Simulation summary

We ran DFT (PBEsol) on RuGe (Pm-3m, No. 221) and found that its cell volume V (Z = 1) is 27.60 Å³ and its volume per atom is 13.80 Å³.